DFT results

HfO7Si2Ta [C2, No. 5] by AM05 => cell volume 256.5 Å³, number of atoms in the cell 22
calcite-type GaBO3 [R-3c] by DFT-r2SCAN => unit-cell volume (hexagonal axes) 257.1 Å³, number of atoms in the cell 30
Hg4Se3Te [Cm, No. 8] by DFT-PBEsol => conventional cell volume 468.8 Å³, number of atoms in the cell 16, volume per atom 29.30 Å³
ClLa4PS10Sc4 [P1, No. 1] by DFT-r2SCAN => conventional cell volume (Z = 2) 924.4 Å³